First-principles data

[r2SCAN with HSE06 band edges] ilmenite-type CuVO3 (R-3), interstitial Cu: zero phonon line (hole capture at charge 0) = 1.05 eV, relaxation energy (hole capture at charge 0) = 0.19 eV, mean phonon energy (hole capture at charge 0) = 57 meV, lower bound on the Huang Rhys factor (hole capture at charge 0) = 3.3, classical barrier to nonradiative capture (hole capture at charge 0) = 1.02 eV, emission peak if radiative (hole capture at charge 0) = 0.87 eV
[r2SCAN with HSE06 band edges] Ba2Ti4O9F2 (C2/m), N substituting for O (N_O), 4i site at (0.35, 0, 0.44): zero phonon line (electron capture at charge 0) = 2.16 eV, relaxation energy (electron capture at charge 0) = 1.17 eV, mean phonon energy (electron capture at charge 0) = 64 meV, lower bound on the Huang Rhys factor (electron capture at charge 0) = 18.3, classical barrier to nonradiative capture (electron capture at charge 0) = 0.21 eV, emission peak if radiative (electron capture at charge 0) = 0.98 eV
[r2SCAN with HSE06 band edges] Si2(CN2)N2 (Aea2), Fe in an interstitial position (Fe_i): zero phonon line (hole capture at charge 0) = 3.09 eV, relaxation energy (hole capture at charge 0) = 1.16 eV, mean phonon energy (hole capture at charge 0) = 81 meV, classical barrier to nonradiative capture (hole capture at charge 0) = 0.80 eV, emission peak if radiative (hole capture at charge 0) = 1.93 eV, emission width at 300 K (hole capture at charge 0) = 0.75 eV
[r2SCAN with HSE06 band edges] Ca3SbBO3 (P63/mmc), O on Sb's site: zero phonon line (electron capture at charge +1) = 1.51 eV, relaxation energy (electron capture at charge +1) = 0.68 eV, mean phonon energy (electron capture at charge +1) = 39 meV, lower bound on the Huang Rhys factor (electron capture at charge +1) = 17.2, classical barrier to nonradiative capture (electron capture at charge +1) = 0.25 eV, emission peak if radiative (electron capture at charge +1) = 0.83 eV
[r2SCAN+rVV10 with HSE06 band edges] ordered InAs0.5P0.5 (P-4m2), As vacancy defect (Vac_As) (remark: further charges may be stable): zero phonon line (hole capture at charge -1) = 0.54 eV, relaxation energy (hole capture at charge -1) = 0.20 eV, mean phonon energy (hole capture at charge -1) = 16 meV, lower bound on the Huang Rhys factor (hole capture at charge -1) = 13.0, classical barrier to nonradiative capture (hole capture at charge -1) = 0.14 eV, emission peak if radiative (hole capture at charge -1) = 0.34 eV
[r2SCAN with HSE06 band edges] CaMg(AsO4)F (C2/c), Cl substituting for O (Cl_O), 8f (0.18, 0.44, 0.92): zero phonon line (hole capture at charge -1) = 3.94 eV, relaxation energy (hole capture at charge -1) = 1.39 eV, mean phonon energy (hole capture at charge -1) = 64 meV, classical barrier to nonradiative capture (hole capture at charge -1) = 1.18 eV, emission peak if radiative (hole capture at charge -1) = 2.55 eV
[HSE06] beta-Si3N4 (P63/m), Pt on Si's site: zero phonon line (hole capture at charge -2) = 3.27 eV, relaxation energy (hole capture at charge -2) = 0.90 eV, mean phonon energy (hole capture at charge -2) = 72 meV, lower bound on the Huang Rhys factor (hole capture at charge -2) = 12.4, classical barrier to nonradiative capture (hole capture at charge -2) = 1.57 eV, emission peak if radiative (hole capture at charge -2) = 2.37 eV
[r2SCAN+rVV10 with HSE06 band edges] NaLi2CuBr4 (I-42m), Cu-on-Li antisite defect (Cu_Li): zero phonon line (electron capture at charge +1) = 3.17 eV, relaxation energy (electron capture at charge +1) = 0.19 eV, emission peak if radiative (electron capture at charge +1) = 2.98 eV, emission width at 300 K (electron capture at charge +1) = 0.23 eV